DFT results

When PuSrCl4 (C2/c, monoclinic) is calculated with r2SCAN+rVV10, the plutonium site moment is 5.37 Bohr magnetons. We ran r2SCAN+rVV10 on UCe2P3 (P-3m1, trigonal) and found that its cerium site moment is -0.84 Bohr magnetons and its uranium site moment is 2.20 Bohr magnetons. When MnZr3Sc3Sb2 (P-62m, hexagonal) is calculated with r2SCAN meta-GGA, the scandium site moment is -0.23 Bohr magnetons, the zirconium site moment is -0.17 Bohr magnetons and the manganese site moment is 3.27 Bohr magnetons. When RhFe6V (P4/mmm, tetragonal) is calculated with r2SCAN meta-GGA, the vanadium site moment is -1.80 Bohr magnetons and the rhodium site moment is 0.97 Bohr magnetons. We ran r2SCAN meta-GGA on B2 VRu (Pm-3m) and found that its vanadium site moment is 0.93 Bohr magnetons and its ruthenium site moment is -0.22 Bohr magnetons. When Li3Nb6O11 (P-3m1) is calculated with r2SCAN meta-GGA, the niobium site moment is 0.17 Bohr magnetons. When Co3YC (Pm-3m, cubic) is calculated with r2SCAN meta-GGA, the yttrium site moment is -0.22 Bohr magnetons, the cobalt site moment is 1.40 Bohr magnetons and the carbon site moment is 0.08 Bohr magnetons. When GaFe14Si (P4/mmm, tetragonal) is calculated with r2SCAN meta-GGA, the gallium site moment is -0.14 Bohr magnetons and the silicon site moment is -0.16 Bohr magnetons. When Na2PuBr2Cl4 (C2/m) is calculated with r2SCAN+U, the plutonium site moment is 3.90 Bohr magnetons and the bromine site moment is -0.04 Bohr magnetons. We ran r2SCAN meta-GGA on Cu2GdTlF8 (I422, tetragonal) and found that its gadolinium site moment is 6.89 Bohr magnetons, its copper site moment is 0.76 Bohr magnetons and its fluorine site moment is 0.05 Bohr magnetons. When AmFrS2 (R-3m, rhombohedral) is calculated with r2SCAN+rVV10, the americium site moment is 5.88 Bohr magnetons and the sulfur site moment is -0.12 Bohr magnetons. We ran r2SCAN+U on PuNa2Rb3F9 (P-3m1, trigonal) and found that its plutonium site moment is 3.50 Bohr magnetons. We ran r2SCAN meta-GGA on Zn20Ru2U (Fd-3m, cubic) and found that its uranium site moment is 2.31 Bohr magnetons and its ruthenium site moment is -0.12 Bohr magnetons. When MoWMg2O6 (P2_1/c, monoclinic) is calculated with r2SCAN+U, the tungsten site moment is 0.50 Bohr magnetons and the molybdenum site moment is 1.73 Bohr magnetons. When GaCuPtMn (F-43m, cubic) is calculated with r2SCAN meta-GGA, the manganese site moment is 3.90 Bohr magnetons, the platinum site moment is 0.14 Bohr magnetons and the gallium site moment is -0.04 Bohr magnetons. When TiPuF7 (P2_1, monoclinic) is calculated with r2SCAN meta-GGA, the plutonium site moment is 4.33 Bohr magnetons and the titanium site moment is 0.06 Bohr magnetons. When EuNiAl4Si2 (P4/mmm) is calculated with r2SCAN meta-GGA, the europium site moment is 6.77 Bohr magnetons. When NiTlO3 (Pnma, orthorhombic) is calculated with r2SCAN meta-GGA, the nickel site moment is 0.97 Bohr magnetons. We ran r2SCAN+U on NpAgLiBr6 (P-31c, trigonal) and found that its neptunium site moment is 3.00 Bohr magnetons and its bromine site moment is -0.03 Bohr magnetons. We ran r2SCAN meta-GGA on OsK2Rb3O6 (C2/m, monoclinic) and found that its osmium site moment is 0.41 Bohr magnetons. When GaFeIr2 (Fm-3m, cubic) is calculated with r2SCAN meta-GGA, the iridium site moment is 0.57 Bohr magnetons and the iron site moment is 3.40 Bohr magnetons. When Al5GaMn4 (C2/m, monoclinic) is calculated with r2SCAN meta-GGA, the gallium site moment is -0.09 Bohr magnetons. We ran r2SCAN meta-GGA on MnFeSb (Pnma) and found that its antimony site moment is -0.06 Bohr magnetons. When RhZr2Sc (P4mm, tetragonal) is calculated with r2SCAN meta-GGA, the scandium site moment is 0.22 Bohr magnetons and the rhodium site moment is 0.04 Bohr magnetons. When Rh4Ni2Sc2P (I4/mmm, tetragonal) is calculated with r2SCAN meta-GGA, the nickel site moment is 0.18 Bohr magnetons and the rhodium site moment is 0.06 Bohr magnetons. When NbPtNiO6 (P4_2nm, tetragonal) is calculated with r2SCAN+U, the nickel site moment is 1.73 Bohr magnetons and the platinum site moment is 0.27 Bohr magnetons. We ran r2SCAN meta-GGA on Sc2CoSn2 (I41/amd) and found that its cobalt site moment is 0.98 Bohr magnetons. We ran r2SCAN+U on RuCoBaO5 (P-1, triclinic) and found that its cobalt site moment is 2.69 Bohr magnetons. We ran r2SCAN meta-GGA on Ga3La10Sb3 (P-62m, hexagonal) and found that its gallium site moment is -0.06 Bohr magnetons and its antimony site moment is -0.03 Bohr magnetons. We ran r2SCAN meta-GGA on La3ZnGa (Cmcm) and found that its zinc site moment is -0.04 Bohr magnetons. When PuScCa2O6 (P2_1/c, monoclinic) is calculated with r2SCAN meta-GGA, the plutonium site moment is 2.72 Bohr magnetons. We ran r2SCAN meta-GGA on GaNiTi2 (P4/mmm, tetragonal) and found that its nickel site moment is 0.23 Bohr magnetons.